Ca2CoReO6 (space group P21/c) by r²SCAN+U -> isochoric heat capacity (50 K) 27 J/(mol K), isochoric heat capacity (100 K) 83 J/(mol K), isochoric heat capacity (200 K) 160 J/(mol K), isochoric heat capacity (298 K) 198 J/(mol K), isochoric heat capacity (600 K) 234 J/(mol K), isochoric heat capacity (1000 K) 244 J/(mol K)
Tl3AsS4 (space group Pnma) by r²SCAN+rVV10 -> isochoric heat capacity (50 K) 97.6 J/(mol K), isochoric heat capacity (100 K) 140.8 J/(mol K), isochoric heat capacity (200 K) 175.2 J/(mol K), isochoric heat capacity (298 K) 187.2 J/(mol K), isochoric heat capacity (600 K) 196.0 J/(mol K), isochoric heat capacity (1000 K) 198.4 J/(mol K)
hexagonal TiAs (space group P6_3/mmc, No. 194) by r²SCAN -> isochoric heat capacity (50 K) 8.4 J/(mol K), isochoric heat capacity (100 K) 25.8 J/(mol K), isochoric heat capacity (200 K) 41.2 J/(mol K), isochoric heat capacity (298 K) 45.6 J/(mol K), isochoric heat capacity (600 K) 48.8 J/(mol K), isochoric heat capacity (1000 K) 49.4 J/(mol K)
Ca2CuO2F2 (space group I4/mmm) by r²SCAN -> isochoric heat capacity (50 K) 17.5 J/(mol K), isochoric heat capacity (100 K) 65.8 J/(mol K), isochoric heat capacity (200 K) 125.3 J/(mol K), isochoric heat capacity (298 K) 148.4 J/(mol K), isochoric heat capacity (600 K) 167.3 J/(mol K), isochoric heat capacity (1000 K) 171.5 J/(mol K)
fresnoite-type Rb2V3O8 by r²SCAN+U -> isochoric heat capacity (50 K) 73 J/(mol K), isochoric heat capacity (100 K) 133 J/(mol K), isochoric heat capacity (200 K) 205 J/(mol K), isochoric heat capacity (298 K) 244 J/(mol K), isochoric heat capacity (600 K) 295 J/(mol K), isochoric heat capacity (1000 K) 313 J/(mol K)
orthorhombic Sc4S3 (space group Cmmm, No. 65) by r²SCAN -> isochoric heat capacity (50 K) 26.6 J/(mol K), isochoric heat capacity (100 K) 79.8 J/(mol K), isochoric heat capacity (200 K) 135.8 J/(mol K), isochoric heat capacity (298 K) 154.7 J/(mol K), isochoric heat capacity (600 K) 169.4 J/(mol K), isochoric heat capacity (1000 K) 172.9 J/(mol K)
hexagonal Mn3Fe2Si3 (space group P6_3/mcm, No. 193) by r²SCAN -> isochoric heat capacity (50 K) 22.4 J/(mol K), isochoric heat capacity (100 K) 81.6 J/(mol K), isochoric heat capacity (200 K) 149.6 J/(mol K), isochoric heat capacity (298 K) 173.6 J/(mol K), isochoric heat capacity (600 K) 192.8 J/(mol K), isochoric heat capacity (1000 K) 196.8 J/(mol K)
monoclinic Li2Mn(SO4)2 (space group P2_1/c, No. 14) by r²SCAN+U -> isochoric heat capacity (50 K) 35 J/(mol K), isochoric heat capacity (100 K) 91 J/(mol K), isochoric heat capacity (200 K) 165 J/(mol K), isochoric heat capacity (298 K) 212 J/(mol K), isochoric heat capacity (600 K) 280 J/(mol K), isochoric heat capacity (1000 K) 306 J/(mol K)
monoclinic Ba2VSe4 (space group P2_1/m, No. 11) by r²SCAN+rVV10 -> isochoric heat capacity (50 K) 86.8 J/(mol K), isochoric heat capacity (100 K) 131.6 J/(mol K), isochoric heat capacity (200 K) 158.2 J/(mol K), isochoric heat capacity (298 K) 166.6 J/(mol K), isochoric heat capacity (600 K) 172.2 J/(mol K), isochoric heat capacity (1000 K) 173.6 J/(mol K)
tetragonal Y2MoO6 (space group I4_1/acd, No. 142) by r²SCAN -> isochoric heat capacity (50 K) 28.8 J/(mol K), isochoric heat capacity (100 K) 74.7 J/(mol K), isochoric heat capacity (200 K) 137.7 J/(mol K), isochoric heat capacity (298 K) 171.0 J/(mol K), isochoric heat capacity (600 K) 207.0 J/(mol K), isochoric heat capacity (1000 K) 217.8 J/(mol K)
hexagonal Y5Ge3 (space group P6_3/mcm, No. 193) by r²SCAN -> isochoric heat capacity (50 K) 72.0 J/(mol K), isochoric heat capacity (100 K) 145.6 J/(mol K), isochoric heat capacity (200 K) 183.2 J/(mol K), isochoric heat capacity (298 K) 192.0 J/(mol K), isochoric heat capacity (600 K) 197.6 J/(mol K), isochoric heat capacity (1000 K) 199.2 J/(mol K)
orthorhombic Cu2SiTe2Se (space group Cmc2_1, No. 36) by r²SCAN -> isochoric heat capacity (50 K) 55.2 J/(mol K), isochoric heat capacity (100 K) 100.8 J/(mol K), isochoric heat capacity (200 K) 132.0 J/(mol K), isochoric heat capacity (298 K) 141.0 J/(mol K), isochoric heat capacity (600 K) 147.6 J/(mol K), isochoric heat capacity (1000 K) 148.8 J/(mol K)